WCrIr6 (P4/mmm) / r²SCAN + spin-orbit coupling / orbital magnetic moment of tungsten with spins along c: -0.014 μ_B / orbital magnetic moment of chromium with spins along c: 0.067 μ_B / m_orb(W) for M ∥ a: -0.026 μ_B / m_orb(Cr) for M ∥ a: 0.062 μ_B
V2P2O7 (C2/m) / r²SCAN + spin-orbit coupling / orbital magnetic moment of vanadium with spins along the b axis: -0.029 μ_B